| Formula | Symmetry | System | Theory | Size of cubic forces relative to harmonic forces in per cent for classical thermal motion | Percentage contribution of four-phonon processes to the scattering of heat-carrying phonons | Percentage of κ<sub>lat</sub> carried by phonon coherences |
|---|---|---|---|---|---|---|
| TaOF<sub>3</sub> | Cmcm | T = 600 K | r2SCAN+rVV10 | 23 | 25 | 20 |
| Cr<sub>2</sub>Mn<sub>3</sub>Si<sub>3</sub>O<sub>12</sub> garnet | - | T = 300 K | r2SCAN+U | 13 | 11 | 36 |
| Ba4FeTaO8 | Cmmm | at 600 K | r2SCAN+U | 22 | 13 | 21 |
| In<sub>6</sub>Ba<sub>11</sub>O<sub>3</sub> | I4/mcm | T = 300 K | r2SCAN meta-GGA | 23 | 14 | 38 |
| GaCdSbSe | R3m | T = 300 K | r2SCAN+rVV10 | 19 | 19 | 1 |
| SrNiP2O7 | P21/c | at 300 K | r2SCAN+U | 14 | 9 | 15 |
| SrBa<sub>8</sub>Sb<sub>6</sub> | R-3 | T = 300 K | r2SCAN+rVV10 | 20 | 12 | 18 |
| 2H-CrSe<sub>2</sub> | - | T = 600 K | r2SCAN+rVV10 | 23 | 7 | 0.00 |
| SrFe<sub>3</sub>P<sub>4</sub>O<sub>14</sub> | P2<sub>1</sub>/c | T = 300 K | r2SCAN+U | 13 | 6 | 15 |
| Al<sub>8</sub>CoZn<sub>3</sub>O<sub>16</sub> | P-4m2 | T = 600 K | r2SCAN+U | 18 | 6 | 9 |
| Er<sub>2</sub>SiO<sub>4</sub>S | Cmce | T = 600 K | r2SCAN meta-GGA | 19 | 11 | 27 |
| YCuSe2 | C2/m | at 300 K | r2SCAN meta-GGA | 22 | 14 | 6 |
| AgYCaTe<sub>3</sub> | Pnma | T = 300 K | r2SCAN+rVV10 | 22 | 7 | 13 |
| FePS | P2<sub>1</sub>/c | T = 600 K | r2SCAN meta-GGA | 15 | 10 | 1 |
| perovskite ZnGeO<sub>3</sub> | Pnma | T = 300 K | r2SCAN meta-GGA | 13 | 16 | 11 |
| K<sub>2</sub>ZrI<sub>6</sub>O<sub>18</sub> | R-3 | T = 300 K | r2SCAN meta-GGA | 16 | 10 | 30 |
| CdZnSn2As4 | I-4 | at 600 K | r2SCAN+rVV10 | 26 | 24 | 3 |
| AgSiBO<sub>4</sub> | I-4 | T = 300 K | r2SCAN meta-GGA | 13 | 9 | 3 |
| IrCrF<sub>6</sub> | R-3 | T = 600 K | r2SCAN+U | 24 | 12 | 6 |
| Al<sub>4</sub>Y<sub>2</sub>Sr<sub>6</sub>O<sub>15</sub> | C2 | T = 300 K | r2SCAN meta-GGA | 15 | 24 | 57 |
| ordered Mg<sub>0.5</sub>Hg<sub>0.5</sub>Se | P-4m2 | T = 300 K | r2SCAN+rVV10 | 25 | 37 | 8 |
| Bi<sub>2</sub>Sr<sub>3</sub>Te<sub>2</sub>S<sub>4</sub> | R-3m | T = 600 K | r2SCAN+rVV10 | 28 | 17 | 16 |
| Y<sub>3</sub>C<sub>4</sub> | P4/mnc | T = 600 K | r2SCAN meta-GGA | 22 | 16 | 33 |
| Bi<sub>2</sub>La<sub>4</sub>O<sub>9</sub> | P1 | T = 300 K | r2SCAN meta-GGA | 17 | 15 | 29 |
| BiSrO<sub>2</sub>I | Cmcm | T = 600 K | r2SCAN meta-GGA | 23 | 19 | 11 |
| Ir<sub>2</sub>S<sub>3</sub> | R-3c | T = 600 K | r2SCAN meta-GGA | 15 | 6 | 1 |
| Ru<sub>2</sub>MgO<sub>6</sub> | P321 | T = 300 K | r2SCAN meta-GGA | 15 | 2 | 4 |
| orthorhombic perovskite ScSmO<sub>3</sub> | - | T = 600 K | r2SCAN meta-GGA | 20 | 21 | 26 |
| CuGeON | Pmc21 | at 300 K | r2SCAN meta-GGA | 16 | 12 | 1 |
| Sn<sub>2</sub>Cd<sub>2</sub>SbAs<sub>3</sub> | C2 | T = 600 K | r2SCAN+rVV10 | 27 | 29 | 5 |
| LaSr<sub>2</sub>SbO<sub>6</sub> | R-3 | T = 300 K | r2SCAN meta-GGA | 15 | 24 | 33 |
| X1-Lu<sub>2</sub>SiO<sub>5</sub> | - | T = 600 K | r2SCAN meta-GGA | 19 | 13 | 27 |